With DFT (PBEsol), we obtain for In<sub>7</sub>PAs<sub>5</sub>Sb in No. 160 a unit cell volume (hexagonal axes, 42 atoms) of 1206 Å³ and a volume per atom of 28.71 Å³. Calculations on Mn<sub>6</sub>Mo<sub>6</sub>P<sub>7</sub> in No. 174 with DFT (PBE) yield a unit cell volume (19 atoms) of 251.0 Å³ and a volume per atom of 13.21 Å³. Calculations on monoclinic NaSbS<sub>2</sub> in No. 15 with r2SCAN meta-GGA yield a unit cell volume of 388.3 Å³, a number of formula units Z of 4 and a volume per atom of 24.27 Å³. With DFT (PBEsol), we obtain for rock salt MgO a unit cell volume (8 atoms) of 74.86 Å³ and a volume per atom of 9.358 Å³.